r2SCANh gives double perovskite Ca$_2$AlNbO$_6$ a unit cell volume of 219.8 Å³ and a number of formula units Z of 2.
PET-MAD-S 1.6 (machine-learned potential) predicts that Mo$_2$Ga in #194 has a unit cell volume (6 atoms) of 91.12 Å³ and a volume per atom of 15.19 Å³.
DFT (PBEsol) predicts that In5Al2Sb7 in I-4m2 has a unit cell volume (28 atoms) of 922.7 Å³.
revTPSS gives Cs$_2$InP in #38 a unit cell volume (8 atoms) of 333.7 Å³ and a volume per atom of 41.72 Å³.
r2SCAN+U+rVV10 gives CuCr(NH$_3$)$_4$O$_4$ in #15 a unit cell volume (88 atoms) of 726.0 Å³.
r2SCAN meta-GGA gives Ta$_2$MnFe in #225 a unit cell volume of 227.5 Å³ and a number of formula units Z of 4.
vdW-DF-cx predicts that Ti$_3$W$_3$Al$_2$C$_4$ in #156 has a unit cell volume (12 atoms) of 146.1 Å³.
HSE06 hybrid DFT gives LiGaCl4 in I-4 (remark: doubtful: two programs disagree under PBEsol) a unit cell volume of 350.8 Å³ and a number of atoms in the cell of 12.
DFT (PBEsol) predicts that NbSn$_2$ in #70 has a unit cell volume of 1051 Å³ and a number of atoms in the cell of 48.
r2SCAN meta-GGA predicts that TaTiC2 in P-4m2 has a unit cell volume (4 atoms) of 54.17 Å³.
PET-MAD-S 1.6 (machine-learned potential) gives Zr$_2$CAs in #160 a unit cell volume (hexagonal axes) of 196.9 Å³ and a number of formula units Z of 3.
DFT-LDA gives Cs$_2$Na$_3$LiSbAs in #6 a unit cell volume of 254.1 Å³ and a number of formula units Z of 1.
HISS predicts that NbPS in #71 has a unit cell volume of 191.2 Å³ and a number of formula units Z of 4.
DFT (PBEsol) predicts that CoPdSb2 in P-3m1 has a unit cell volume (Z = 1) of 72.23 Å³.
DFT (PBE) predicts that MgZnSe2 in P3m1 has a unit cell volume of 101.1 Å³ and a number of formula units Z of 1.
AM05 predicts that BaRuAs in #129 (remark: doubtful: it relaxed to a cell whose proportions differ from the given one's by over 8%) has a unit cell volume (6 atoms) of 160.1 Å³.
HSE06 hybrid DFT predicts that PdB in #63 has a unit cell volume of 82.06 Å³, a number of atoms in the cell of 8 and a volume per atom of 10.26 Å³.
HSE06+D3 predicts that kesterite-type Cu$_2$ZnSiTe$_4$ has a unit cell volume (Z = 2) of 408.3 Å³.
r2SCAN+rVV10 gives PbBrCl (lead bromochloride) in #62 a unit cell volume of 325.4 Å³, a number of atoms in the cell of 12 and a volume per atom of 27.12 Å³.
r2SCAN meta-GGA gives MnRuRhZn in #216 a unit cell volume of 212.2 Å³, a number of atoms in the cell of 16 and a volume per atom of 13.26 Å³.
DFT (PBEsol) predicts that Ag$_6$Cu in #12 has a unit cell volume (14 atoms) of 223.1 Å³.
r2SCAN meta-GGA gives YRhPdIn in #216 a unit cell volume of 298.0 Å³, a number of atoms in the cell of 16 and a volume per atom of 18.63 Å³.
r2SCAN meta-GGA predicts that Li$_2$MgHfZrN$_4$ in #11 has a unit cell volume of 190.4 Å³ and a number of formula units Z of 2.
SCAN gives cubic indium nitride a unit cell volume of 123.9 Å³ and a number of formula units Z of 4.
r2SCAN meta-GGA gives Ta$_2$WOs in #225 a unit cell volume (Z = 4) of 261.0 Å³ and a volume per atom of 16.31 Å³.
SevenNet-l3i5 (machine-learned potential) predicts that MnFe$_2$CoB$_2$ in #35 has a unit cell volume (Z = 4) of 213.6 Å³.
r2SCAN meta-GGA gives Rb2Li2PbO4 in C2/m a unit cell volume of 259.9 Å³, a number of atoms in the cell of 18 and a volume per atom of 14.44 Å³.
r2SCAN meta-GGA gives Ag2MnGeS4 in I-4 a unit cell volume (Z = 2) of 353.3 Å³ and a volume per atom of 22.08 Å³.
SCAN gives Os$_2$Co$_3$Ge in #164 (remark: doubtful) a unit cell volume of 73.04 Å³ and a number of formula units Z of 1.
HSE12s gives Ir$_5$Pt in #123 a unit cell volume of 84.35 Å³ and a number of atoms in the cell of 6.
r2SCAN meta-GGA predicts that Cs$_3$Li$_2$PbF$_9$ in #164 has a unit cell volume of 269.8 Å³ and a number of atoms in the cell of 15.
r2SCAN meta-GGA predicts that Co$_4$GaSn$_3$ in #146 has a unit cell volume (hexagonal axes, Z = 3) of 355.7 Å³ and a volume per atom of 14.82 Å³.